Calculated properties

Sr8Rh5 [Pm-3m], (110) surface, ending in Sr3Rh2 (out of Sr4Rh2) over Sr4Rh3 and, on the other side, ending in Sr (out of Sr4Rh2) over Sr4Rh3 by r2SCAN => mean surface energy 0.61 J/m², mean tensile surface stress averaged over directions 0.5 N/m
Nb5Si3 [I4/mcm], (101) surface, ending in half a plane of Nb over Si by r2SCAN => mean surface energy 2.67 J/m², mean tensile surface stress averaged over directions 2.2 N/m
tetragonal Bi2LaLi [P4/nmm], (001)-oriented surface, terminated by 2 Bi, with La beneath and, on the other side, La-terminated, with Bi beneath by r2SCAN+rVV10 => mean surface energy 1.12 J/m², mean tensile surface stress averaged over directions -0.3 N/m
L10 RhV, (100)-oriented surface, V-terminated, with Rh beneath and, on the other side, Rh-terminated, with V beneath by r2SCAN => mean surface energy 2.69 J/m², mean tensile surface stress averaged over directions 0.2 N/m
rhombohedral C3Ga2Ti5 [R-3m], (0001)-oriented surface, Ti-terminated, with C beneath and, on the other side, Ga-terminated, with Ti and C beneath by r2SCAN => mean surface energy 2.22 J/m², mean tensile surface stress averaged over directions 1.4 N/m
Sr3Al3Ge2SbO14 [P321], (01-11) surface, ending in O over Sr and, on the other side, ending in O over Al by r2SCAN => mean surface energy 1.54 J/m², mean tensile surface stress averaged over directions 0.6 N/m
orthorhombic InN7P4 [Pmn21], (100)-oriented surface, P-terminated, with N beneath and, on the other side, InN-terminated, with P beneath by r2SCAN => mean surface energy 1.52 J/m², mean tensile surface stress averaged over directions 1.3 N/m
monoclinic Ba4InIr3O12 [C2/m], (20-1)-oriented surface, In-terminated, with Ba beneath and, on the other side, Ba-terminated, with O beneath by r2SCAN => mean surface energy 0.85 J/m², mean tensile surface stress averaged over directions 0.4 N/m
Mg7In [I4/mmm], (101) surface, ending in In over Mg and, on the other side, ending in Mg over Mg, Mg, Mg, Mg, Mg and Mg by r2SCAN => mean surface energy 0.85 J/m², mean tensile surface stress averaged over directions 0.4 N/m
triclinic Ba5In5O12 [P-1], (011)-oriented surface, In-terminated, with O and BaO beneath and, on the other side, BaO2-terminated, with In beneath by r2SCAN => mean surface energy 0.55 J/m², mean tensile surface stress averaged over directions -0.1 N/m
NdMgGa [P-62m], (10-10) surface, ending in Mg over Ga and, on the other side, ending in NdMgGa over Mg by r2SCAN => mean surface energy 1.26 J/m², mean tensile surface stress averaged over directions 0.5 N/m
tetragonal CuGaHg2Se4 [I-4], (001)-oriented surface, terminated by half a layer of CuHg, with 2 Se beneath by r2SCAN+rVV10 => mean surface energy 0.59 J/m², mean tensile surface stress averaged over directions -0.1 N/m
rhombohedral Al3Gd [R-3m], (10-11)-oriented surface, Gd-terminated, with Al beneath and, on the other side, GdAl-terminated, with Gd beneath by r2SCAN => mean surface energy 1.28 J/m², mean tensile surface stress averaged over directions 0.9 N/m
BiFeOTe2 [P1], (01-1) surface, ending in Te over Fe and, on the other side, ending in Te over Bi by r2SCAN => mean surface energy 0.29 J/m², mean tensile surface stress averaged over directions 1.0 N/m